Calculated properties

CHfNTi (space group P2/m, #10) was studied in HSE06, where its volume of the unit cell (Z = 2) equals 86.77 Å³.

Within r²SCAN, Ge₂La₂N₅V (space group P2₁, #4) is found to have a unit cell volume of 316.6 Å³ and a number of atoms in the cell of 20.

Within PBE+D3(BJ), Se₁₀Sn₄Zr (space group P3̄m1, #164) is found to have a conventional cell volume (Z = 1) of 378.8 Å³.

Within GGA-PBEsol, AgTi (space group I41/amd) is found to have a volume of the unit cell (Z = 4) of 132.7 Å³ and a volume per atom of 16.59 Å³.

Within rev-vdW-DF2, PbSe₃Sn (space group P3m1, #156) is found to have a unit cell volume of 137.7 Å³ and a number of atoms in the cell of 5.

Al2PtPd (space group P4/mmm) was studied in r2SCAN+rVV10, where its unit-cell volume (4 atoms) equals 56.89 Å³.

Within r2SCAN+rVV10, Cl₄I₂K₂Te (space group I4/m, #87) is found to have a cell volume (18 atoms) of 592.4 Å³.

Ga₄HfV₂ (space group I4/mmm, #139) was studied in LDA, where its volume of the conventional unit cell (Z = 2) equals 204.0 Å³.

Al₅As₃Se₃ (space group Pmm2, #25) was studied in HSE12s+SOC, where its volume of the unit cell (11 atoms) equals 264.8 Å³.

AsMn₂P (space group Pmn2₁, #31) was studied in MACE-MPA-0 (machine-learned potential), where its cell volume V equals 103.5 Å³ and its number of atoms in the cell equals 8.

Within HISS, InPb (space group P4/mmm, #123) is found to have a volume of the conventional unit cell of 57.77 Å³ and a number of atoms in the cell of 2.

BeCu₂GeSe₄ (space group Amm2, #38) was studied in GGA-PBEsol, where its cell volume (16 atoms) equals 319.3 Å³ and its volume per atom equals 19.96 Å³.

Within GGA-PBEsol, ClI (space group P2₁/c, #14) is found to have a volume of the unit cell (Z = 8) of 572.0 Å³.

Within MACE-MPA-0 (machine-learned potential), LaSiZn (space group P6₃/mmc, #194) is found to have a cell volume V of 134.9 Å³ and a number of formula units Z of 2.

Cu2MnGeS4 (space group I-42m) was studied in rVV10, where its unit cell volume (Z = 2) equals 313.8 Å³.

B2O3 (space group P32) was studied in r²SCAN, where its unit cell volume (60 atoms) equals 441.0 Å³.

Within r²SCAN, Zn4Se2STe (space group Cm) is found to have a cell volume V of 373.3 Å³ and a number of formula units Z of 2.

Li3Hf4Ni4In3Sn (space group R3m) was studied in HSE06, where its unit-cell volume (hexagonal axes) equals 725.4 Å³, its number of formula units Z equals 3 and its volume per atom equals 16.12 Å³.

Within r2SCAN+rVV10, Cd2SiS4 (space group I-4) is found to have a unit cell volume (Z = 2) of 317.1 Å³ and a volume per atom of 22.65 Å³.

BaCrLi₂O₄ (space group I4̄2m, #121) was studied in SevenNet-l3i5 (machine-learned potential), where its cell volume equals 214.8 Å³ and its number of formula units Z equals 2.

Within rMS-RPBEl, Pd₂Si₃ (space group P6₃/mmc, #194) is found to have a cell volume V (Z = 2) of 157.1 Å³.

Within GGA-PBEsol, MnAgAl2 (space group P4/mmm) is found to have a conventional cell volume (4 atoms) of 57.06 Å³.

Within MACE-MPA-0 (machine-learned potential), CoIrSi₂ (space group P2₁, #4) is found to have a unit-cell volume (Z = 2) of 96.91 Å³ and a volume per atom of 12.11 Å³.

AgBaO₂ (space group Cmmm, #65) was studied in GGA-PBEsol (remark: doubtful: it relaxed to a cell whose proportions differ from the given one's by over 8%), where its unit-cell volume (Z = 2) equals 130.2 Å³.

As₄RbRh₄Sr (space group Cmmm, #65) was studied in r²SCAN, where its volume of the conventional unit cell equals 420.0 Å³ and its number of formula units Z equals 2.

Cs₂S₃ (space group Cmc2₁, #36) was studied in PET-MAD-S 1.6 (machine-learned potential), where its unit cell volume equals 696.0 Å³, its number of atoms in the cell equals 20 and its volume per atom equals 34.80 Å³.

Within r2SCAN+rVV10, CsPb2Br5 (space group P4/mbm) is found to have a unit cell volume (16 atoms) of 553.3 Å³.

Within GFN1-xTB (tight binding), As₂Ga₇P₃Sb₂ (space group R3m, #160) is found to have a unit cell volume (hexagonal axes) of 1037 Å³ and a number of formula units Z of 3.

HgSSeZn (space group P3m1, #156) was studied in GGA-PBE, where its volume of the unit cell equals 100.6 Å³ and its number of formula units Z equals 1.

Within HSE06, AlAuCsF₆ (space group C2, #5) is found to have a volume of the conventional unit cell (18 atoms) of 347.4 Å³.

Al₄Ce₂GaSi (space group Amm2, #38) was studied in GGA-PBEsol, where its unit-cell volume equals 308.9 Å³ and its number of atoms in the cell equals 16.

Within MACE-MPA-0 (machine-learned potential), MoRuIrO6 (space group P3m1) is found to have a volume of the conventional unit cell (9 atoms) of 91.65 Å³ and a volume per atom of 10.18 Å³.